(11-20) Al2 Sc1 surface (P6/mmm), film thickness 11.1 Å by DFT-HSE06 => calculated band gap 0.00 eV; vs experiment: bulk Al2 Sc1 (C15 (Cu2Mg type), Fd-3m): band gap = 0 eV (a metal, no gap)
Br6 Cs1 Dy1 Mn1 (P312) by r2SCAN+U+rVV10 (remark: 4f levels left out) => hull distance 45 meV/atom, ρ 3.97 g/cm3, net moment of the non-4f electrons 5 μB per formula unit
BaSeSO6 (R3) by HSE06+BSE => binding energy of the lowest zero-momentum exciton 2.801 eV, lowest bright exciton energy 3.641 eV, index of refraction n at a wavelength of 589 nm accounting for electron-hole attraction 1.662
Nb1 O7 Si2 Sr1 (C2) by DFT-r2SCAN => elastic stiffness C11 303 GPa, elastic stiffness C12 93.5 GPa, elastic stiffness C13 105 GPa, elastic stiffness C22 180 GPa, elastic stiffness C23 127 GPa, elastic stiffness C33 202 GPa